crystal, symmetry, method, lowest optical phonon frequency at Γ (imaginary shown as negative) [cm-1], mean coefficient of linear thermal expansion at T = 300 K [ppm/°C], linear thermal expansion coefficient perpendicular to the c axis at 300 K [ppm/°C], linear thermal expansion coefficient parallel to the c axis at 300 K [ppm/°C], Gruneisen gamma at 300 K, constant-pressure heat capacity at 300 K [J/(mol K)]
Ca₂MgTe₃, P3̄m1, PET-OMAD-S (machine-learned potential), 67.08, 17.50, 23.01, 6.465, 1.635, 148.08